First-principles data

Crystal, Space group, Theory, Result
Magnéli phase V5O9, -, vdW-DF-cx, conventional cell volume 276.4 Å³; number of formula units Z 2
NiAlAsSe, R3m, PET-OMat-S (machine-learned potential), "cell volume V (hexagonal axes, 12 atoms) 252.2 Å³"